Crystal & Symmetry & Case & Functional & VBM depth below vacuum [eV] \\
\hline
pekovite (SrSi$_{2}$B$_{2}$O$_{8}$) & - & (0 0 1) face, terminated by 2 O over SrB$_{2}$O, from the bulk band edges & r²SCAN & 7.3 \\
boron oxide-I & - & (10$\bar{1}$0) face, terminated by B over O (out of BO$_{2}$) and O, from the bulk band edges & r²SCAN & 8.8 \\
Rb$_{3}$Sc$_{2}$Cl$_{9}$ & R$\bar{3}$c & (10$\bar{1}$1) face, terminated by Cl (out of RbCl$_{3}$) over RbCl$_{2}$ (out of RbCl$_{3}$), Sc, Cl, RbCl, Cl, Sc, RbCl$_{3}$, RbCl$_{3}$ and Sc, from the bulk band edges & HSE06 & 8.4 \\
double perovskite MgLa$_{2}$PtO$_{6}$ & - & (0 1 0) face, slab thickness = 8.5 Å & PBEsol & 5.1 \\
Ga-1212 (Sr$_{2}$YCu$_{2}$GaO$_{7}$) & - & (4 1 1) face, terminated by Sr over Cu$_{2}$O$_{4}$ (out of Cu$_{2}$O$_{5}$) and Y$_{2}$O, from the bulk band edges & r²SCAN & 4.5 \\
LaCuMnSe$_{3}$ & P2$_{1}$/m & (0 0 1) face, terminated by Se over MnSe, from the bulk band edges & HSE06 & 5.7 \\
BeCdHgTe3 & Cm & (010) surface, 8.7 Å film & HISS+SOC & 5.7 \\
SnTa$_{2}$O$_{6}$ & C2/c & (1 0 0) face & r²SCAN+rVV10 & 5.4 \\